According to hybrid DFT (HSE06), Sc2GaAlN4 in P4mm has a conventional cell volume of 81.73 Å³ and a number of formula units Z of 1.